Computed values

Crystal, Space group, Functional, Result
B₄Al₂P₅As, Pmm2, DFT (r2SCAN), unit cell volume (12 atoms) 176.3 Å³; volume per atom 14.69 Å³
Fe-Mn compound Fe₇Mn, Cmmm, PET-OMat-S (machine-learned potential), volume of the unit cell 181.1 Å³; number of formula units Z 2
Ni2Ti3O8, C2/m, DFT (r2SCAN), volume of the unit cell 275.0 Å³; number of atoms in the cell 26
Ag2Au2SnPbO4, C2, DFT (r2SCAN), volume of the conventional unit cell 347.2 Å³; number of atoms in the cell 20; volume per atom 17.36 Å³
Co5In11, P2/m, DFT (r2SCAN), unit-cell volume 318.6 Å³; number of atoms in the cell 16; volume per atom 19.91 Å³
double perovskite Cs2NaFeCl6, Fm-3m, r2SCAN+U+rVV10, unit cell volume (Z = 4) 1082 Å³; volume per atom 27.04 Å³
copper scandium telluride (CuScTe₂), P2₁/m, hybrid DFT (HSE06), unit cell volume 210.8 Å³; number of atoms in the cell 8
Ga₂AlPAs₂, P3m1, PET-OMat-S (machine-learned potential), unit cell volume 136.3 Å³; number of atoms in the cell 6